Calculated properties

Formula & Space group & Theory & Conventional cell volume [Å³] & Number of atoms in the cell & Volume per atom [Å³] \\
\hline
tetragonal TiBaO$_{3}$ & P4mm, no. 99 & r2SCAN & 64.87 & 5 & 12.97 \\